Calculated properties

## CuNb2Sb3 [#115]
DFT (LDA) results
unit cell volume: 115.2 Å³
number of formula units Z: 1

## Er3NiGaS7 [#173]
DFT-r2SCAN results
unit cell volume (Z = 2): 476.9 Å³
volume per atom: 19.87 Å³

## RbOH [#11]
PBE+D3(BJ) results
volume of the unit cell: 101.6 Å³
number of formula units Z: 2

## KBeAlTe3 [#15]
r²SCAN+rVV10 results
unit cell volume (Z = 16): 2941 Å³